Compound  Symmetry  Theory  Result
orthorhombic rhodium germanide  -  DFT (r2SCAN)  nearest neighbours (Rh–Ge) 2.47 Å
orthorhombic Br9Nb2Rb5S4  Immm  r2SCAN+rVV10  nearest neighbours (S–S) 2.01 Å; nearest neighbours (Nb–S) 2.50 Å; nearest neighbours (Nb–Br) 2.68 Å; nearest neighbours (Rb–Br) 3.30 Å
face-centered cubic neodymium  -  DFT (r2SCAN)  nearest neighbours (Nd–Nd) 3.69 Å
monoclinic Co2Ir3Rh2  C2/m  DFT (r2SCAN)  nearest neighbours (Ir–Ir) 2.60 Å; nearest neighbours (Co–Ir) 2.62 Å; nearest neighbours (Co–Rh) 2.62 Å
monoclinic PSbSe2Y4  P2/m  r2SCAN+rVV10  nearest neighbours (Y–P) 2.82 Å; nearest neighbours (Y–Se) 2.88 Å; nearest neighbours (Y–Sb) 2.97 Å
orthorhombic F5NbO2  Imm2  r2SCAN+rVV10  nearest neighbours (O–O) 1.21 Å; nearest neighbours (Nb–F) 1.85 Å
trigonal Ni2P2Ta  P-3m1  DFT (r2SCAN)  nearest neighbours (Ni–P) 2.17 Å; nearest neighbours (Ta–P) 2.60 Å
monoclinic Ca2K3O6Pd  C2/m  DFT (r2SCAN)  nearest neighbours (Pd–O) 2.04 Å; nearest neighbours (Ca–O) 2.35 Å; nearest neighbours (K–O) 2.63 Å
monoclinic F2GeOSn  C2/m  r2SCAN+rVV10  nearest neighbours (Ge–O) 1.84 Å; nearest neighbours (Ge–F) 1.93 Å; nearest neighbours (Sn–O) 2.12 Å
tetragonal CaSb2Sn  I4/mcm  r2SCAN+rVV10  nearest neighbours (Sn–Sb) 2.88 Å; nearest neighbours (Ca–Sb) 3.41 Å
orthorhombic Ca3Ge3Pd  Cmcm  DFT (r2SCAN)  nearest neighbours (Ge–Ge) 2.61 Å; nearest neighbours (Pd–Ge) 2.61 Å; nearest neighbours (Ca–Ge) 3.05 Å
monoclinic K3O6Pr2Sm  C2/m  DFT (r2SCAN)  nearest neighbours (Sm–O) 2.38 Å; nearest neighbours (Pr–O) 2.44 Å; nearest neighbours (K–O) 2.81 Å
Zr2Ni2Pd  P4/mbm  DFT (r2SCAN)  nearest neighbours (Ni–Ni) 2.47 Å; nearest neighbours (Zr–Ni) 2.57 Å; nearest neighbours (Ni–Pd) 2.75 Å
Fr2NpS4  I4/mmm  r2SCAN+rVV10  nearest neighbours (Np–S) 2.44 Å; nearest neighbours (Fr–S) 3.65 Å
monoclinic Ag5Cl12Cr2  C2/m  r2SCAN+U  nearest neighbours (Cr–Cl) 2.34 Å; nearest neighbours (Ag–Cl) 2.50 Å
monoclinic Br12Mg5Sr  C2/m  r2SCAN+rVV10  nearest neighbours (Mg–Br) 2.67 Å; nearest neighbours (Sr–Br) 2.98 Å
PuZrH4  P4/mmm  DFT (r2SCAN)  nearest neighbours (Zr–H) 2.09 Å; nearest neighbours (Pu–H) 2.30 Å
monoclinic Ca3Sn2Zn4  C2/m  DFT (r2SCAN)  nearest neighbours (Zn–Zn) 2.49 Å; nearest neighbours (Zn–Sn) 2.70 Å; nearest neighbours (Ca–Zn) 3.13 Å
hexagonal InNbS2  P-6m2  DFT (r2SCAN)  nearest neighbours (Nb–S) 2.49 Å; nearest neighbours (In–S) 3.21 Å
tetragonal AcI2LiO  P4/nmm  r2SCAN+rVV10  nearest neighbours (Ac–O) 2.48 Å; nearest neighbours (Li–I) 2.83 Å
OsSbSe  P21/c  DFT (r2SCAN)  nearest neighbours (Os–Se) 2.45 Å; nearest neighbours (Os–Sb) 2.64 Å
rhombohedral Pd2RbTe3  R-3m  r2SCAN+rVV10  nearest neighbours (Pd–Te) 2.62 Å; nearest neighbours (Rb–Pd) 3.41 Å
orthorhombic AlFe6Si5  Immm  DFT (r2SCAN)  nearest neighbours (Fe–Si) 2.35 Å; nearest neighbours (Fe–Al) 2.40 Å
tetragonal In2LaPt2  I4/mmm  DFT (r2SCAN)  nearest neighbours (Pt–Pt) 2.64 Å; nearest neighbours (Pt–In) 2.76 Å; nearest neighbours (La–Pt) 3.33 Å